Calculated properties

interstitial Cl at the TiGe2(010)/Ge(001) interface, 1.24×10¹⁴ per cm² by HSE06 hybrid DFT (remark: another sort of site lies lower; the contact is strongly strained; an idealized interface; the same calculation in r2SCAN failed its lab check) => energy of an interstitial in bulk Ge relative to the main interface site 3.04 eV, relative energy E_rel at the germanium site in the 1st atomic plane of TiGe2 (main interface site taken as zero) -0.13 eV, E(interstitial at interface) − E(main interface site) 0.00 eV, E(interstitial in TiGe2 bulk) − E(main interface site) 3.79 eV
Ga2Te5 (digallium pentatelluride) in Cmc21, #36, at 600 K by r²SCAN+rVV10 => 50% quantile of the κL-weighted phonon frequency distribution for a 100 nm grain size 38 cm⁻¹, 90% quantile of the κL-weighted phonon frequency distribution for a 100 nm grain size 91 cm⁻¹
Li4AgGe in Cmcm by r2SCAN meta-GGA => nearest-neighbour spacing d(Li–Li) 2.46 Å, minimum Ag–Ge interatomic distance 2.66 Å
Heusler Mn2VGa in Fm-3m by vdW-DF3-opt2 => total magnetic moment per atom 0.49 Bohr magnetons per atom; vs observed: saturation moment per atom = 0.47 μB (L21, at 4.2 or 5 K)
ZrCoAu in Cmcm by r2SCAN meta-GGA => total magnetic moment per atom 0.00 Bohr magnetons per atom
La3SnSb2 in Immm, 121Sb Mössbauer spectrum by r²SCAN+rVV10 => Sb isomer shift relative to InSb 0.90 mm/s, nuclear quadrupole coupling constant of antimony 0.18 mm/s, electric field gradient Vzz at Sb -0.41 ×10²¹ V/m², η of the EFG at Sb 0.64
Ni2Si3 in P63/mmc by HSE06 hybrid DFT => DOS within ~0.2 eV of EF 0.212 states/eV per atom
Mg14CuCaO16 in Pmmm, #47 by r²SCAN shifted to the HSE06 gap => refractive index along the a axis at 589 nm 1.81, nb(589 nm) 1.71, n (E ∥ c, λ = 589 nm) 1.68